| compound | space group | system | functional | remark | result |
|---|---|---|---|---|---|
| MnIr2Al3 | P4/mmm | - | PBEsol+DMFT | - | electronic specific heat coefficient C_el/T 41.040 mJ/(mol K²) |
| orthorhombic Pt₅Cu₆Zn | Immm | - | DFT-r2SCAN | - | formation energy relative to the convex hull 31 meV atom⁻¹; cohesion energy 4.66 eV atom⁻¹; density of states at the Fermi energy 0.36 per eV per atom; unrenormalized Sommerfeld coefficient γ_0 10.2 mJ/(mol K²); calculated density 14.78 g/cm^3; formation enthalpy with spin-orbit coupling -0.206 eV atom⁻¹ |
| tetragonal Mn₂TaAl | P4/mmm | - | DFT-r2SCAN | - | formation energy relative to the convex hull 60 meV atom⁻¹; cohesion energy 4.68 eV atom⁻¹; density of states at the Fermi energy 0.44 per eV per atom; unrenormalized Sommerfeld coefficient γ_0 4.12 mJ/(mol K²); calculated density 9.11 g/cm^3; formation enthalpy with spin-orbit coupling -0.185 eV atom⁻¹ |
| hexagonal Pd₂Te | P6₃/mmc | - | PBEsol+DMFT | - | electronic specific heat coefficient C_el/T 4.254 mJ/(mol K²) |
| monoclinic Ca₃Am₂Sb₃O₁₄ | C2/m | - | DFT-r2SCAN | - | formation energy relative to the convex hull 0.0 meV atom⁻¹; cohesion energy 5.22 eV atom⁻¹; density of states at the Fermi energy 0.23 per eV per atom; unrenormalized Sommerfeld coefficient γ_0 12.1 mJ/(mol K²); calculated density 6.86 g/cm^3; formation enthalpy with spin-orbit coupling -2.593 eV atom⁻¹ |
| orthorhombic CoBiSe | Pmn2₁ | - | PBEsol+DMFT | - | electronic specific heat coefficient C_el/T 3.225 mJ/(mol K²) |
| trigonal Ba₆PtTi₅O₁₈ | P3m1 | - | DFT-r2SCAN | - | vibrational entropy S_vib at T = 50 K 51 J/(mol K); vibrational entropy S_vib at T = 100 K 183 J/(mol K); vibrational entropy S_vib at T = 200 K 447 J/(mol K); vibrational entropy S_vib at T = 298 K 666 J/(mol K); vibrational entropy S_vib at T = 600 K 1128 J/(mol K); vibrational entropy S_vib at T = 1000 K 1497 J/(mol K) |
| cubic NbCo₄Rh | F4̄3m | - | DFT-r2SCAN | - | formation energy relative to the convex hull 8 meV atom⁻¹; cohesion energy 5.28 eV atom⁻¹; density of states at the Fermi energy 1.02 per eV per atom; unrenormalized Sommerfeld coefficient γ_0 14.40 mJ/(mol K²); calculated density 9.64 g/cm^3 |
| tetragonal In₂Te₅ | I4/m | - | PET-OMAD-S (machine-learned potential) | - | directionally averaged linear coefficient of thermal expansion (CTE) at 300 K 14.87 ppm/K; α_⊥c(300 K) 9.510 ppm/K; CTE ∥ c at 300 K 25.58 ppm/K; Grüneisen coefficient at a temperature of 300 K 0.837; constant-pressure heat capacity (Cp) at 300 K 172.55 J/(mol K); entropy at 298.15 K 331.45 J/(mol K) |
| HfZn8 | I4/mmm | - | DFT-r2SCAN | - | formation energy relative to the convex hull 76 meV atom⁻¹; cohesion energy 2.09 eV atom⁻¹; density of states at the Fermi energy 0.30 per eV per atom; unrenormalized Sommerfeld coefficient γ_0 6.48 mJ/(mol K²); calculated density 8.65 g/cm^3; formation enthalpy with spin-orbit coupling -0.075 eV atom⁻¹ |
| cubic YMgCu₄ | F4̄3m | - | DFT-r2SCAN | - | formation energy relative to the convex hull 0.0 meV atom⁻¹; cohesion energy 3.79 eV atom⁻¹; density of states at the Fermi energy 0.39 per eV per atom; unrenormalized Sommerfeld coefficient γ_0 5.58 mJ/(mol K²); calculated density 6.62 g/cm^3 |
| monoclinic Y₄RuBi | C2/c | - | DFT-r2SCAN | - | formation energy relative to the convex hull 50 meV atom⁻¹; cohesion energy 4.72 eV atom⁻¹; density of states at the Fermi energy 0.77 per eV per atom; unrenormalized Sommerfeld coefficient γ_0 10.86 mJ/(mol K²); calculated density 6.42 g/cm^3; formation enthalpy with spin-orbit coupling -0.527 eV atom⁻¹ |
| orthorhombic Ni₂AgIn₃ | Cmmm | - | PBEsol+DMFT | - | electronic specific heat coefficient C_el/T 8.220 mJ/(mol K²) |
| AgIn with 4/10 of the Ag sublattice occupied by Cu and 3/10 of the In sublattice by Ga | - | - | DFT-r2SCAN | it fails the test of stability | (V_compound − V_elements)/V_elements -4.87 %; ΔH_f 0.0317 eV/atom; energy above the convex hull of competing phases 0.099 eV/atom |
| MgRhTe | F-43m | - | DFT-r2SCAN | - | formation energy relative to the convex hull 107 meV atom⁻¹; cohesion energy 3.74 eV atom⁻¹; density of states at the Fermi energy 0.49 per eV per atom; unrenormalized Sommerfeld coefficient γ_0 3.48 mJ/(mol K²); calculated density 7.04 g/cm^3; formation enthalpy with spin-orbit coupling -0.589 eV atom⁻¹ |
| Y4Mg5In | C2/m | - | DFT-r2SCAN | - | formation energy relative to the convex hull 23 meV atom⁻¹; cohesion energy 2.96 eV atom⁻¹; density of states at the Fermi energy 0.61 per eV per atom; unrenormalized Sommerfeld coefficient γ_0 14.3 mJ/(mol K²); calculated density 3.73 g/cm^3 |
| Sr5Au2In | I4/mcm | - | DFT-r2SCAN | - | formation energy relative to the convex hull 0.0 meV atom⁻¹; cohesion energy 2.89 eV atom⁻¹; density of states at the Fermi energy 0.62 per eV per atom; unrenormalized Sommerfeld coefficient γ_0 11.60 mJ/(mol K²); calculated density 5.58 g/cm^3; formation enthalpy with spin-orbit coupling -0.617 eV atom⁻¹ |
| tetragonal FeIr₄Al₃ | P4/mmm | - | DFT-r2SCAN | - | formation energy relative to the convex hull 12 meV atom⁻¹; cohesion energy 6.32 eV atom⁻¹; density of states at the Fermi energy 0.38 per eV per atom; unrenormalized Sommerfeld coefficient γ_0 7.12 mJ/(mol K²); calculated density 13.96 g/cm^3; formation enthalpy with spin-orbit coupling -0.801 eV atom⁻¹ |
| hexagonal ZrPdIn | P6̄2m | - | DFT-r2SCAN | - | formation energy relative to the convex hull 7 meV atom⁻¹; cohesion energy 4.74 eV atom⁻¹; density of states at the Fermi energy 0.44 per eV per atom; unrenormalized Sommerfeld coefficient γ_0 3.12 mJ/(mol K²); calculated density 8.90 g/cm^3 |
| monoclinic Ta₃As | C2/c | - | DFT-r2SCAN | - | formation energy relative to the convex hull 11 meV atom⁻¹; cohesion energy 7.08 eV atom⁻¹; density of states at the Fermi energy 0.51 per eV per atom; unrenormalized Sommerfeld coefficient γ_0 4.84 mJ/(mol K²); calculated density 14.98 g/cm^3; formation enthalpy with spin-orbit coupling -0.408 eV atom⁻¹ |
| ZrAsSe | P4/nmm | - | DFT-r2SCAN | - | formation energy relative to the convex hull 89 meV atom⁻¹; cohesion energy 4.89 eV atom⁻¹; density of states at the Fermi energy 0.36 per eV per atom; unrenormalized Sommerfeld coefficient γ_0 2.52 mJ/(mol K²); calculated density 6.83 g/cm^3 |
| O3-KCrS₂ | - | - | DFT-r2SCAN | - | vibrational entropy S_vib at T = 50 K 6.4 J/(mol K); vibrational entropy S_vib at T = 100 K 28.8 J/(mol K); vibrational entropy S_vib at T = 200 K 75.2 J/(mol K); vibrational entropy S_vib at T = 298 K 109.6 J/(mol K); vibrational entropy S_vib at T = 600 K 175.6 J/(mol K); vibrational entropy S_vib at T = 1000 K 226.0 J/(mol K) |
| NbGa3 | I4/mmm | -0.8% uniaxial strain along [001] | PBEsol+DMFT | - | electronic specific heat coefficient C_el/T 1.804 mJ/(mol K²) |
| monoclinic C₂H₆ClCuSe | P2₁/c | - | r²SCAN+rVV10 | - | vibrational entropy S_vib at T = 50 K 28 J/(mol K); vibrational entropy S_vib at T = 100 K 73 J/(mol K); vibrational entropy S_vib at T = 200 K 143 J/(mol K); vibrational entropy S_vib at T = 298 K 194 J/(mol K); vibrational entropy S_vib at T = 600 K 305 J/(mol K); vibrational entropy S_vib at T = 1000 K 407 J/(mol K) |
| monoclinic La₂O₂(O₂) | C2/m | - | DFT-r2SCAN | - | molar heat capacity at constant volume at 50 K 22.2 J/(mol K); molar heat capacity at constant volume at 100 K 63.6 J/(mol K); molar heat capacity at constant volume at 200 K 108.0 J/(mol K); molar heat capacity at constant volume at 298 K 126.0 J/(mol K); molar heat capacity at constant volume at 600 K 142.2 J/(mol K); molar heat capacity at constant volume at 1000 K 147.0 J/(mol K) |
| tetragonal Ca₂Ni₃CuGe₄ | P4̄m2 | - | DFT-r2SCAN | - | formation energy relative to the convex hull 29 meV atom⁻¹; cohesion energy 4.25 eV atom⁻¹; density of states at the Fermi energy 0.47 per eV per atom; unrenormalized Sommerfeld coefficient γ_0 11.0 mJ/(mol K²); calculated density 6.20 g/cm^3 |
| triclinic Ta₄Nb₅W₂ | P1̄ | - | DFT-r2SCAN | - | formation energy relative to the convex hull 26 meV atom⁻¹; cohesion energy 7.28 eV atom⁻¹; density of states at the Fermi energy 1.09 per eV per atom; unrenormalized Sommerfeld coefficient γ_0 28.4 mJ/(mol K²); calculated density 13.38 g/cm^3; formation enthalpy with spin-orbit coupling -0.015 eV atom⁻¹ |
| tetragonal Y₄ZrAs₅ | I4/m | - | DFT-r2SCAN | - | formation energy relative to the convex hull 16 meV atom⁻¹; cohesion energy 5.36 eV atom⁻¹; density of states at the Fermi energy 0.21 per eV per atom; unrenormalized Sommerfeld coefficient γ_0 5.0 mJ/(mol K²); calculated density 5.78 g/cm^3 |
| Pd7GaAs2 | I4/mmm | - | DFT-r2SCAN | - | formation energy relative to the convex hull 31 meV atom⁻¹; cohesion energy 4.16 eV atom⁻¹; density of states at the Fermi energy 0.29 per eV per atom; unrenormalized Sommerfeld coefficient γ_0 6.9 mJ/(mol K²); calculated density 10.09 g/cm^3 |
| tetragonal CaCoIrSi₂ | I4̄m2 | - | DFT-r2SCAN | - | formation energy relative to the convex hull 0.0 meV atom⁻¹; cohesion energy 5.44 eV atom⁻¹; density of states at the Fermi energy 0.30 per eV per atom; unrenormalized Sommerfeld coefficient γ_0 3.50 mJ/(mol K²); calculated density 7.30 g/cm^3; formation enthalpy with spin-orbit coupling -0.778 eV atom⁻¹ |
| tetragonal NbPd₄Pt₄ | I4/mmm | - | DFT-r2SCAN | - | formation energy relative to the convex hull 0.0 meV atom⁻¹; cohesion energy 5.44 eV atom⁻¹; density of states at the Fermi energy 0.95 per eV per atom; unrenormalized Sommerfeld coefficient γ_0 20.16 mJ/(mol K²); calculated density 15.7 g/cm^3; formation enthalpy with spin-orbit coupling -0.362 eV atom⁻¹ |
| monoclinic Sr₂CaLaS₄ | P2/m | - | r²SCAN+rVV10 | - | formation energy relative to the convex hull 47 meV atom⁻¹; cohesion energy 5.26 eV atom⁻¹; density of states at the Fermi energy 0.25 per eV per atom; unrenormalized Sommerfeld coefficient γ_0 4.64 mJ/(mol K²); calculated density 3.93 g/cm^3 |